Calculated properties

Formula & Symmetry & Theory & Result \\
\hline
orthorhombic W-Co-Ni compound WCo$_{2}$Ni & Ama2, orthorhombic & DFT-r2SCAN & unit cell volume (Z = 4) 184.6 Å³ \\
MgTi3Co4 & R-3m & DFT-r2SCAN & cell volume (hexagonal axes, Z = 3) 317.3 Å³; volume per atom 13.22 Å³ \\